Simulation summary

crystal	space group	functional	remark	result
NbW2MoB4	Amm2	r2SCAN	-	volume of the conventional unit cell (Z = 2) 169.0 Å³
orthorhombic CoGe2	Cmce	PBEsol	-	conventional cell volume 336.2 Å³; number of atoms in the cell 24
Sc2InGaO6	P-3m1	PBEsol	-	conventional cell volume (10 atoms) 121.0 Å³; volume per atom 12.10 Å³
orthorhombic AgAuS	Pbcm	PBEsol	-	unit cell volume (12 atoms) 280.3 Å³
rhombohedral ScGaMgO4	R3m	LDA	-	unit cell volume (hexagonal axes, 21 atoms) 231.5 Å³
rhombohedral Nb5W2	R-3m	PET-MAD-S 1.6 (machine-learned potential)	-	unit-cell volume (hexagonal axes) 368.4 Å³; number of formula units Z 3
tetragonal GdOsSi3	I4mm	r2SCAN	-	unit-cell volume (10 atoms) 173.6 Å³
hexagonal NbNiCuAl	P6_3mc	PET-OMat-S (machine-learned potential)	-	volume of the unit cell 112.6 Å³; number of formula units Z 2; volume per atom 14.07 Å³
Mg3P2	Pn-3m	PBE	-	volume of the conventional unit cell (10 atoms) 218.9 Å³
CuAl3Ga2O8	Imm2	PBEsol	-	volume of the unit cell (Z = 2) 271.1 Å³
InGaSSe	Pmn21	PBEsol	-	unit-cell volume 182.2 Å³; number of formula units Z 2
tetragonal BaMgO2	P4/nmm	AM05	-	unit-cell volume 119.7 Å³; number of atoms in the cell 8
tetragonal YTiAl2O6	I-42m	PBE	-	unit cell volume 196.2 Å³; number of atoms in the cell 20
rhombohedral In2Ga3P3As2	R3m	HSE06	-	conventional cell volume (hexagonal axes) 705.3 Å³; number of atoms in the cell 30; volume per atom 23.51 Å³
AgSn2	I4/mcm	HSE12	-	conventional cell volume 285.2 Å³; number of atoms in the cell 12; volume per atom 23.77 Å³
trigonal Hf4Ta3Sn2C6	P-3m1	r2SCAN	-	unit cell volume 208.5 Å³; number of formula units Z 1; volume per atom 13.90 Å³
tetragonal YOs2P2	I4/mmm	PBE	-	unit-cell volume 160.3 Å³; number of atoms in the cell 10
tetragonal Ca2CrWO8	I-4m2	PBEsol+U	-	unit-cell volume 340.8 Å³; number of atoms in the cell 24
trigonal RhCo6Ni5	P3m1	PET-OMat-S (machine-learned potential)	-	unit cell volume (Z = 1) 134.2 Å³
tetragonal Sr2CuMnO3Se	P4/nmm	PBEsol	-	cell volume V (Z = 2) 239.2 Å³
trigonal Cs2MnCoI6	P-3m1	PET-OMat-S (machine-learned potential)	-	unit-cell volume (Z = 1) 412.7 Å³
orthorhombic SiH3BrClF	Pnma	r2SCAN+rVV10	-	conventional cell volume (28 atoms) 496.2 Å³; volume per atom 17.72 Å³
orthorhombic ZrSnSiO6	Cccm	r2SCAN+rVV10	-	cell volume V 807.8 Å³; number of formula units Z 8
cubic Mg2IrAg	Fm-3m	r2SCAN	-	unit cell volume 256.3 Å³; number of formula units Z 4; volume per atom 16.02 Å³
hexagonal diamond Sn	P6_3/mmc	GFN1-xTB (tight binding)	-	cell volume V 138.1 Å³; number of atoms in the cell 4
monoclinic Y3Ni	C2/m	r2SCAN	-	unit cell volume 430.6 Å³; number of atoms in the cell 16
rhombohedral AuFe	R-3m	MACE-MPA-0 (machine-learned potential)	-	cell volume (hexagonal axes) 91.88 Å³; number of formula units Z 3
HfTiSe2Te2	Pm	BEEF-vdW	-	cell volume 169.0 Å³; number of formula units Z 1
CaO2H2	P63mc	PBE	-	cell volume V 104.0 Å³; number of formula units Z 2
Sc4RhPd3	P4/mmm	r2SCAN	-	cell volume V 140.3 Å³; number of formula units Z 1
Ba2IrF8	C2/m	r2SCAN	-	unit-cell volume 398.0 Å³; number of atoms in the cell 22; volume per atom 18.09 Å³
tetragonal Co2B	I4/mcm	r2SCAN	doubtful	unit cell volume (Z = 4) 103.1 Å³